Ba1 Cu2 Ge2 La1 (P-3m1) was studied in OFR2 (remark: doubtful: it includes the strain energy of another functional's geometry), where its E_f equals -0.58 eV/atom. B20 NiSi (P2_13) was studied in r2SCAN meta-GGA, where its mean phonon frequency ⟨ω⟩ for Ni atoms equals 175 1/cm and its mean phonon frequency ⟨ω⟩ for Si atoms equals 298 1/cm.